crystal, symmetry, method, result
rutile-type ferrous fluoride, -, revPBE, cell volume (6 atoms) 77.94 Å³; volume per atom 12.99 Å³
YZr2Te3, P63/mmc, r²SCAN+rVV10, cell volume (Z = 2) 305.5 Å³
trigonal YSc2S3, "P-3m1, no. 164", r2SCAN, cell volume (Z = 1) 112.8 Å³
monoclinic CsRb2Ir3Te6, "Cm, no. 8", MACE-MPA-0 (machine-learned potential), cell volume (Z = 2) 731.5 Å³
orthorhombic In2B2PAsSb2, "Amm2, no. 38", PBEsol, cell volume 352.5 Å³; number of formula units Z 2; volume per atom 22.03 Å³
Hg6SeSTe4, C222, PBE+D3(BJ), cell volume 783.4 Å³; number of formula units Z 2
cubic BaMnAl3, "Pm-3m, no. 221", optB88-vdW, cell volume (5 atoms) 108.2 Å³
beta-magnesium arsenide, "P-3m1, no. 164", PET-OMAD-S (machine-learned potential), cell volume (5 atoms) 104.9 Å³
rhombohedral SnGe4SSe4, "R3m, no. 160", PET-OMAD-S (machine-learned potential), cell volume (hexagonal axes) 668.9 Å³; number of formula units Z 3
orthorhombic HfNiPb, "Pnma, no. 62", PBEsol, cell volume 220.5 Å³; number of atoms in the cell 12
monoclinic Hg2MgZn3Se6, "Cm, no. 8", PET-MAD-S 1.6 (machine-learned potential), cell volume 1221 Å³; number of atoms in the cell 48; volume per atom 25.44 Å³
tetragonal ordered Mg0.5Zn0.5O, "I41/amd, no. 141", LDA, cell volume (16 atoms) 148.1 Å³
cubic Cs2BiHgI6, "Fm-3m, no. 225", r²SCAN+rVV10, cell volume (40 atoms) 1826 Å³
monoclinic ordered Sn0.125Si0.875C, "Pm, no. 6", GFN1-xTB (tight binding), cell volume (16 atoms) 184.0 Å³
Sr2PtGe, Amm2, PBEsol, cell volume 221.7 Å³; number of atoms in the cell 8
trigonal BaLa3As3S, "P3m1, no. 156", r2SCAN, cell volume (72 atoms) 2200 Å³
OsSi2, P4/mmm, r2SCAN, cell volume (Z = 1) 43.77 Å³
orthorhombic Rb2GeClBr3, "Immm, no. 71", HSE06, cell volume 502.4 Å³; number of atoms in the cell 14
BiPtI, P4/nmm, r²SCAN+D4, cell volume (Z = 2) 171.8 Å³; volume per atom 28.64 Å³
BN, F-43m, PBE, cell volume 47.62 Å³; number of atoms in the cell 8; volume per atom 5.953 Å³
trigonal In6N5P, "P3m1, no. 156", PET-OMat-S (machine-learned potential), cell volume (Z = 1) 210.6 Å³
ZrO2, P42/nmc, SevenNet-l3i5 (machine-learned potential), cell volume 70.47 Å³; number of formula units Z 2
monoclinic ordered Ga0.75Al0.25P0.75Sb0.25, "Cm, no. 8", PBEsol, cell volume 354.4 Å³; number of atoms in the cell 16
monoclinic Mg4O(AsO4)2, "P21/c, no. 14", r2SCAN, cell volume (Z = 4) 715.8 Å³; volume per atom 11.93 Å³
cubic TlPaO3, "Pm-3m, no. 221", HSE06, cell volume (5 atoms) 83.20 Å³
Mg2ZnTe3, Cc, optB86b-vdW, cell volume 770.6 Å³; number of formula units Z 4
hexagonal LuFe2, "P63/mmc, no. 194", r2SCAN, cell volume 189.2 Å³; number of formula units Z 4
tetragonal ordered Ga0.5Al0.5Bi, "P-4m2, no. 115", WC, cell volume (4 atoms) 127.3 Å³
D022 NbNi3, -, PBE, cell volume 99.28 Å³; number of atoms in the cell 8; volume per atom 12.41 Å³
orthorhombic Nb12ZnIn3, "Pmmm, no. 47", r2SCAN, cell volume (Z = 1) 292.6 Å³
TeO3, R-3c, r²SCAN+rVV10, "cell volume (hexagonal axes, Z = 6) 272.4 Å³"
orthorhombic Sr3Ga2SnGe, "Imm2, no. 44", r²SCAN+SOC, cell volume (Z = 2) 408.9 Å³